Within HSE06, Mg2BeSe3 (Cmc21) is found to have a calculated smallest direct gap of 3.90 eV.
NiFeVO4 (Imma) was studied in HSE06, where its calculated smallest direct gap equals 2.21 eV and its calculated density equals 5.26 g/cm^3.